First-principles data

* VOIBr₆ (#2): r2SCAN+D4 conventional cell volume 557.6 Å³, number of formula units Z 2
* BaSrMgGa₂As₄ (#8): SevenNet-l3i5 (machine-learned potential) conventional cell volume (18 atoms) 457.7 Å³, volume per atom 25.43 Å³